Computed values

At the r²SCAN+rVV10, averaged at 300 K level, CaMg5Sb2As2 (No. 164) shows a direction-averaged hole mass of 0.63 m_e. At the r²SCAN, averaged at 300 K level, LiSrSb (No. 187) shows a direction-averaged hole mass of 0.521 m_e. According to r²SCAN+rVV10, averaged at 300 K, Sn2SeCl2 (No. 164) has a direction-averaged hole mass of 0.69 m_e. At the r²SCAN, averaged at 300 K level, Ag3HgAsO4 (No. 1) shows a direction-averaged hole mass of 1.46 m_e. At the r²SCAN, averaged at 300 K level, TlAlO2 (No. 167) shows a direction-averaged hole mass of 1.36 m_e. According to r²SCAN+rVV10, averaged at 300 K, NbSe2I2 (C2/m) has a direction-averaged hole mass of 2.01 m_e. At the r²SCAN+rVV10, averaged at 300 K level, PdPt3S4 (No. 65) shows a direction-averaged hole mass of 0.80 m_e. At the r²SCAN+U+rVV10, averaged at 300 K level, Li2MnBr4 (Cmmm) shows a direction-averaged hole mass of 1.62 m_e.